A lithium-for-calcium substitution (Li_{Ca}) in CaGeO3 (calcium metagermanate) (P-1) (Wyck. 2i, x/a = 0.28, y/b = 0.89, z/c = 0.87) was studied in HSE06, where its transition level above valence band (+1/0) equals 1.10 eV, its transition level below conduction band (+1/0) equals 4.13 eV, its transition level above valence band (0/-1) equals 1.10 eV and its transition level below conduction band (0/-1) equals 4.12 eV.
Within DD-RSH-CAM, an oxygen vacancy (V_{O}) in NASICON-type SrZr4P6O24 (18f site, fractional coordinates 0.0, 0.18, 0.09) is found to have a transition level above valence band (+2/0) of 5.09 eV, a transition level below conduction band (+2/0) of 3.95 eV, a transition level above valence band (0/-1) of 7.36 eV, a transition level below conduction band (0/-1) of 1.68 eV and a transition level above valence band (-1/-2) of 9.00 eV.
An iodine vacancy (V_{I}) in TaI2Cl2 (Immm) (4j site at (0.5, 0, 0.19)) was studied in HSE06, where its transition level above valence band (+2/+1) equals 0.09 eV, its transition level below conduction band (+2/+1) equals 1.91 eV, its transition level above valence band (+1/0) equals 1.70 eV and its transition level below conduction band (+1/0) equals 0.30 eV.
La on Ba's site in Ba2TmNbO6 (Fm-3m) was studied in HSE06 (remark: further charges may be stable; 4f levels left out), where its transition level above valence band (+1/0) equals 4.17 eV and its transition level below conduction band (+1/0) equals 0.32 eV.
Within r²SCAN with HSE06 band edges, interstitial Cl in La(CN2)Cl (P21/m) (remark: further charges may be stable) is found to have a transition level above valence band (+1/-1) of 1.41 eV and a transition level below conduction band (+1/-1) of 3.25 eV.
N vacancy in AlN (Fm-3m) was studied in HSE06, where its transition level above valence band (+3/+2) equals 0.71 eV, its transition level below conduction band (+3/+2) equals 5.35 eV, its transition level above valence band (+2/+1) equals 1.16 eV, its transition level below conduction band (+2/+1) equals 4.90 eV, its transition level above valence band (+1/0) equals 4.76 eV and its transition level below conduction band (+1/0) equals 1.30 eV.
Within HSE06, a dysprosium-for-barium substitution (Dy_{Ba}) in CaAl2Si2-type Mg2BaAs2 (P-3m1) (remark: 4f levels left out) is found to have a transition level above valence band (+1/0) of 1.64 eV and a transition level below conduction band (+1/0) of 0.03 eV.
A chromium-for-lithium substitution (Cr_{Li}) in La5Li5Si4N12 (P-4b2) (Wyck. 2c, x/a = 0, y/b = 0.5, z/c = 0) was studied in r²SCAN with HSE06 band edges, where its transition level above valence band (+5/+4) equals 0.03 eV, its transition level below conduction band (+5/+4) equals 3.51 eV, its transition level above valence band (+4/+3) equals 0.30 eV, its transition level below conduction band (+4/+3) equals 3.24 eV, its transition level above valence band (+3/+2) equals 1.23 eV and its transition level below conduction band (+3/+2) equals 2.31 eV.
A nitrogen-for-oxygen substitution (N_{O}) in BaMo4O16P2 (I-42m) (Wyck. 8i, x/a = 0.13, y/b = 0.13, z/c = 0.59) was studied in r²SCAN with HSE06 band edges, where its transition level above valence band (0/-1) equals 1.98 eV and its transition level below conduction band (0/-1) equals 1.24 eV.
Within HSE06, a fluorine-for-oxygen substitution (F_{O}) in Ba3BO3P (P63/mmc) is found to have a transition level above valence band (+1/-1) of 2.01 eV and a transition level below conduction band (+1/-1) of 0.26 eV.
The hafnium-tungsten pair (Hf_{In}–W_{In}) in InGaZnO4 (IGZO) (P2/m) (long-range-ordered alloy) was studied in PBE0 (remark: Hf_In–W_In(+4) may not be converged), where its transition level above valence band (+4/+3) equals 2.25 eV.
An aluminum-for-tin substitution (Al_{Sn}) in NASICON NaSn2P3O12 (R-3c) was studied in r²SCAN with HSE06 band edges (remark: further charges may be stable), where its transition level above valence band (0/-1) equals 1.75 eV and its transition level below conduction band (0/-1) equals 3.61 eV.
Within HSE06, a strontium vacancy (V_{Sr}) in tetragonal double perovskite GaSr2SbO6 is found to have a transition level above valence band (+2/-1) of 0.53 eV, a transition level below conduction band (+2/-1) of 2.70 eV, a transition level above valence band (-1/-2) of 0.67 eV and a transition level below conduction band (-1/-2) of 2.57 eV.
Within r²SCAN with HSE06 band edges, an oxygen-for-nitrogen substitution (O_{N}) in Sr5Ge2N6 (C2/c) (8f site, fractional coordinates 0.06, 0.46, 0.37) is found to have a transition level above valence band (+1/0) of 2.50 eV and a transition level below conduction band (+1/0) of 0.01 eV.
A nitrogen-for-oxygen substitution (N_{O}) in Rb2Bi2Se3O9F2 (Cm) (2a (0.94, 0, 0.42)) was studied in DD-RSH-CAM, where its transition level above valence band (0/-1) equals 2.65 eV and its transition level below conduction band (0/-1) equals 3.29 eV.
Within r²SCAN with HSE06 band edges, Cl on O's site in BaY2Si2O7F2 (P-1) (site 2i at 0.29 0.55 0.64) (remark: further charges may be stable) is found to have a transition level above valence band (+1/-1) of 4.92 eV and a transition level below conduction band (+1/-1) of 2.01 eV.